SrMnSi (No. 129) by N12 => conventional cell volume 136.0 Å³, number of formula units Z 2
Mg2SnGeO6 (R3) by rigid-ion Morse (force field) => conventional cell volume (hexagonal axes, 30 atoms) 319.8 Å³, volume per atom 10.66 Å³
Ag5Cu3 (R-3m) by PBEsol => conventional cell volume (hexagonal axes, 24 atoms) 357.5 Å³, volume per atom 14.89 Å³
LiAlSn2O6 (No. 25) by r2SCAN => conventional cell volume (10 atoms) 121.3 Å³
cadmium chromium sulfide thiospinel by LDA+U => conventional cell volume (Z = 8) 1038 Å³, volume per atom 18.54 Å³
CaLaMg4As4 (No. 12) by PET-MAD-S 1.6 (machine-learned potential) => conventional cell volume 477.6 Å³, number of formula units Z 2, volume per atom 23.88 Å³
WTaPd4 (No. 123) by EAM (force field) (remark: doubtful: it relaxed to a cell whose proportions differ from the given one's by over 8%) => conventional cell volume 96.33 Å³, number of atoms in the cell 6
V8Au2AlSiB4 (No. 44) by r2SCAN+D3(BJ) => conventional cell volume (Z = 2) 390.3 Å³
PdAuCu3In (No. 156) by HSE06 => conventional cell volume 89.12 Å³, number of formula units Z 1
Mn6Co5Ga (No. 65) by r2SCAN => conventional cell volume 294.7 Å³, number of atoms in the cell 24, volume per atom 12.28 Å³
WI2F6 (No. 69) by optB86b-vdW => conventional cell volume 762.8 Å³, number of atoms in the cell 36, volume per atom 21.19 Å³
Hf2Nb2CN3 (No. 10) by r2SCAN => conventional cell volume 90.52 Å³, number of atoms in the cell 8
InGa2AlP4 (No. 82) by PBEsol => conventional cell volume (16 atoms) 342.3 Å³
BaSrZn2SiAl (P3m1) by PET-MAD-S 1.6 (machine-learned potential) => conventional cell volume 159.1 Å³, number of formula units Z 1
Zr5TaGe4 (P4/m) by PBEsol => conventional cell volume 184.3 Å³, number of formula units Z 1
Pd2Au6Al (C2/m) by r2SCAN => conventional cell volume (Z = 2) 297.6 Å³
FeNi2O4 (No. 227) by WC (remark: doubtful) => conventional cell volume (Z = 8) 513.2 Å³
Cs6FeMo2O10 (No. 2) by r2SCAN+U => conventional cell volume (38 atoms) 996.7 Å³
LiTaIrAl (No. 216) by SCAN => conventional cell volume (Z = 4) 225.2 Å³
Fe2GeC4 (No. 227) by PBEsol => conventional cell volume (Z = 8) 542.0 Å³
LiHoAl2 (No. 225) by r2SCAN => conventional cell volume 316.8 Å³, number of formula units Z 4
HfCuSn (No. 194) by r2SCAN => conventional cell volume (12 atoms) 222.1 Å³, volume per atom 18.51 Å³
ZnCN2 (zinc cyanamide) (No. 91) by r2SCAN => conventional cell volume (16 atoms) 202.9 Å³, volume per atom 12.68 Å³
Cs4Bi2O5 (No. 8) by MACE-MPA-0+D3(BJ) (machine-learned potential) => conventional cell volume (22 atoms) 625.6 Å³, volume per atom 28.44 Å³